{"formula": "Ba3MgTaNbO9", "sg": "P3m1", "xc": "DFT-r2SCAN", "shear modulus [GPa]": 89, "Young's modulus [GPa]": 221}
{"formula": "MnSn2S4", "sg": "Cmmm, orthorhombic", "xc": "DFT-HSE06", "calculated band gap [eV]": 0.00}
{"formula": "CaPdAl", "sg": "Pbcm, orthorhombic", "xc": "DFT-r2SCAN", "volume [Å³/atom]": 20.9}
{"formula": "Ni5Ge3", "sg": "Cmmm, orthorhombic", "xc": "DFT-r2SCAN", "remark": "metallic, and in good metals electrons carry most of the heat", "bulk over shear modulus": 3.41, "longitudinal sound speed [km/s]": 5.28, "transverse sound speed [km/s]": 2.42, "mean sound speed [km/s]": 2.73, "Debye temperature [K]": 358, "minimum lattice thermal conductivity [W/(m K)]": 1.1}
{"formula": "V2O3F", "sg": "Amm2", "case": "at 600 K", "xc": "r2SCAN+U", "lattice thermal conductivity within one 100 nm grain (a) [W/(m K)]": 9.4, "lattice thermal conductivity within one 100 nm grain (b) [W/(m K)]": 6.4, "lattice thermal conductivity within one 100 nm grain (c) [W/(m K)]": 3.5}
{"formula": "SrMg2GaGe", "sg": "I4mm, tetragonal", "xc": "DFT-r2SCAN", "plasma frequency [eV]": 4.17, "rms Fermi velocity [×10⁵ m/s]": 7.86, "resistivity times mean free path [×10⁻¹⁶ Ω m²]": 23.2, "lowest plasma frequency [eV]": 3.03, "highest plasma frequency [eV]": 4.63, "resistivity times mean free path along best axis [×10⁻¹⁶ Ω m²]": 19.1}
{"formula": "Mn5Sn", "sg": "Cmmm, orthorhombic", "xc": "DFT-PBEsol", "net moment [μB/atom]": 0.51}
{"formula": "BaFe2IrO6(O2)", "sg": "C2/m, monoclinic", "xc": "r2SCAN+U", "electrons per atom (filled shells, Ba 5p)": 5.9, "band centre from the Fermi level (filled shells, Ba 5p) [eV]": -11.58, "electrons per atom (filled shells, Fe 3d)": 5.7, "band centre from the Fermi level (filled shells, Fe 3d) [eV]": -6.32, "electrons per atom (filled shells, Ir 5d)": 6.1, "band centre from the Fermi level (filled shells, Ir 5d) [eV]": -5.32}
{"formula": "Mg2GeO4", "sg": "P-3m1", "xc": "DFT (LDA)", "hole mass (harmonic mean over directions) [m_e]": 4.913}
{"formula": "MgAu2ZnGa", "sg": "P3m1", "xc": "DFT-r2SCAN", "states at the Fermi level per eV per atom of its element (Au 5d)": 0.050, "states at the Fermi level per eV per atom of its element (Zn 3d)": 0.005, "states at the Fermi level per eV per atom of its element (Ga 4s)": 0.052, "states at the Fermi level per eV per atom of its element (Ga 4p)": 0.42}
{"formula": "Y2MnAg", "sg": "P4/mmm, tetragonal", "xc": "r2SCAN+SOC", "orbital moments (spins along c, Y) [μB]": -0.001}
{"formula": "rhombohedral PtCoO2(01-12)/cubic GaN(110)", "xc": "r2SCAN+rVV10", "remark": "this method failed a lab check: work of separation", "work of separation [J/m²]": 1.75}
{"formula": "rhodium orthovanadate", "sg": "Cc, monoclinic", "xc": "r2SCAN+U", "density [g/cm³]": 5.84, "energy above competing phases [meV/atom]": 13}
{"formula": "silver(I) iodide", "sg": "Fm-3m, cubic", "xc": "WC", "calculated band gap [eV]": 0.56, "experiment": "AgI (wurtzite, P63mc): band gap = 2.8 eV (300 K)"}
{"formula": "BaAl2Se2Te2", "sg": "Cccm, orthorhombic", "case": "-1% strain applied along the [100] axis", "xc": "DFT-PBEsol", "lowest optical phonon at the zone centre (negative if imaginary) [cm⁻¹]": 25.81, "mean electronic relative permittivity": 6.378, "long-wavelength refractive index (mean over directions)": 2.525}
{"formula": "Mg2SiTe4", "sg": "I-42m, tetragonal", "xc": "AM05", "mean electronic relative permittivity": 6.347, "long-wavelength refractive index (mean over directions)": 2.519}
{"formula": "Ca5SeS4", "sg": "C2/m, monoclinic", "case": "nitrogen-for-sulfur substitution, crystallographic site 4i, (x, y, z) = (0.2, 0, 0.3)", "xc": "r2SCAN with HSE06 band edges", "transition level above valence band (+2/0) [eV]": 0.50, "transition level below conduction band (+2/0) [eV]": 2.74, "transition level above valence band (0/-1) [eV]": 1.18, "transition level below conduction band (0/-1) [eV]": 2.06}
{"formula": "Na3Ti2VTe6", "sg": "C2/m, monoclinic", "xc": "r2SCAN+rVV10", "magnetisation [T]": 0.15}
{"formula": "Au5ZnSb", "sg": "P4/mmm", "xc": "DFT-r2SCAN", "interband ε2 (3 eV)": 6.4, "interband ε2 (5 eV)": 4.9}
{"formula": "Pt2Sc2O7", "sg": "Fd-3m, cubic", "xc": "DFT-r2SCAN", "electron Frohlich coupling": 1.61, "electron polaron binding [meV]": 84, "electron polaron mass [m_e]": 1.5, "hole Frohlich coupling": 2.01, "hole polaron binding [meV]": 106, "hole polaron mass [m_e]": 2.5}
{"formula": "Ta2Co3Rh3", "sg": "Pmmm, orthorhombic", "xc": "DFT-r2SCAN", "remark": "metallic, and in good metals electrons carry most of the heat", "bulk over shear modulus": 2.11, "longitudinal sound speed [km/s]": 5.42, "transverse sound speed [km/s]": 2.92, "mean sound speed [km/s]": 3.26, "Debye temperature [K]": 408, "minimum lattice thermal conductivity [W/(m K)]": 1.1}
{"formula": "KGeNbO5", "sg": "Pna2_1, orthorhombic", "xc": "DFT-HSE06", "calculated least direct gap [eV]": 5.10, "calculated band gap with spin-orbit coupling [eV]": 5.07}
{"formula": "MgTeO4", "sg": "P2/c, monoclinic", "xc": "DFT-r2SCAN", "bulk over shear modulus": 1.65, "longitudinal sound speed [km/s]": 6.86, "transverse sound speed [km/s]": 3.97, "mean sound speed [km/s]": 4.40, "Debye temperature [K]": 589, "minimum lattice thermal conductivity [W/(m K)]": 1.7}
{"formula": "CsBrF4", "sg": "Immm", "xc": "DFT-r2SCAN", "shear modulus [GPa]": 4.9, "Young's modulus [GPa]": 13.5, "Poisson ratio": 0.38, "density [g/cm³]": 4.07, "hydrostatic bulk modulus [GPa]": 17.8, "universal anisotropy index": 5.5}